Hf2CB (space group I41/amd) / LAK / volume of the unit cell 214.9 Å³ / number of atoms in the cell 16